Calculated properties

According to r2SCAN meta-GGA, ScBiSe3 (P21/m) has a volume of the unit cell (Z = 2) of 282.9 Å³.
According to r2SCAN meta-GGA, CuTa(BO3)2 (R-3, no. 148) has a volume of the unit cell (hexagonal axes, 30 atoms) of 298.5 Å³ and a volume per atom of 9.950 Å³.
According to MACE-MPA-0 (machine-learned potential), ordered Sn0.5Ge0.5Bi2Te4 (C2/m, no. 12) has a volume of the unit cell of 921.1 Å³ and a number of atoms in the cell of 28.
According to r2SCAN+U, MnTiCl5 (P2/c) has a volume of the unit cell (28 atoms) of 706.4 Å³.
According to r2SCAN+D3(BJ)-ATM, Na3WO3F3 (R3, no. 146) has a volume of the unit cell (hexagonal axes) of 390.1 Å³ and a number of formula units Z of 3.
At the r2SCAN meta-GGA level, AlSiCN (R3m) shows a volume of the unit cell (hexagonal axes, Z = 3) of 124.6 Å³ and a volume per atom of 10.38 Å³.
According to r2SCAN+rVV10, CdMnI4 (I-4) has a volume of the unit cell of 474.0 Å³ and a number of atoms in the cell of 12.
At the r2SCAN meta-GGA level, the vanadium molybdenum niobium oxide VMo2NbO8 (Pmmm, no. 47) (remark: doubtful) shows a volume of the unit cell of 130.7 Å³ and a number of formula units Z of 1.
At the r2SCAN meta-GGA level, ordered BaZr0.5Ti0.5O3 (Fm-3m, no. 225) shows a volume of the unit cell (40 atoms) of 550.5 Å³.
According to PET-MAD-S 1.6 (machine-learned potential), the Hf-Pd compound HfPd3 (R-3m, no. 166) has a volume of the unit cell (hexagonal axes) of 567.0 Å³ and a number of formula units Z of 9.
At the GFN1-xTB (tight binding) level, ordered Zr0.25Ti0.75O2 (P1, no. 1) (remark: doubtful: it relaxed to a cell whose proportions differ from the given one's by over 8%) shows a volume of the unit cell (12 atoms) of 135.9 Å³.
At the r2SCAN meta-GGA level, the Hf-Ti-Tl-Al compound HfTiTl4Al6 (Pmm2, no. 25) shows a volume of the unit cell of 247.9 Å³ and a number of formula units Z of 1.
According to r2SCAN meta-GGA, the Ti-Fe-Ga compound Ti3Fe2Ga3 (P-62m, no. 189) has a volume of the unit cell of 113.7 Å³ and a number of formula units Z of 1.
At the EAM (force field) level, face-centered cubic Al shows a volume of the unit cell (4 atoms) of 66.44 Å³ and a volume per atom of 16.61 Å³.
At the r2SCAN+rVV10 level, La2InH2 (I4/mmm) shows a volume of the unit cell of 210.9 Å³ and a number of formula units Z of 2.
According to PET-OMat-S (machine-learned potential), the Zr-Ti-Mo compound ZrTi2Mo (P4/mmm, no. 123) has a volume of the unit cell (Z = 1) of 72.77 Å³ and a volume per atom of 18.19 Å³.